CuAuMnGeSe4 (space group No. 82) by DFT (LDA) (remark: another spin order may be lower) → total magnetic moment per formula unit 4.79 μB
Sm2Ir3PdSi4 (space group P-4m2) by HSEsol (remark: another spin order may be lower) → total magnetic moment per formula unit 10.53 μB
Mn2Co4GaSi (space group No. 166) by DFT-PBEsol → total magnetic moment per formula unit 9.00 μB
Sr2Ni3O5 (space group No. 71) by DFT-PBEsol (remark: another spin order may be lower) → total magnetic moment per formula unit 3.02 μB